Calculated properties

AgCuAl2S4 (I-42m), Pb substituting for Al, 1 in 8 by HSE06 → theoretical maximum bandgap in the neighbourhood of the Fermi energy 1.259 eV, theoretical energy gap between occupied and unoccupied states 0.000 eV